Within r²SCAN, Cs2PdI2Cl4 in I4/mmm is found to have a r2SCAN+rVV10 band gap at 300 K of 0.75 eV.